Simulation summary

1. ZnSiN2 (P3m1, No. 156): MACE-MPA-0 (machine-learned potential) unit cell volume (4 atoms) 43.43 Å³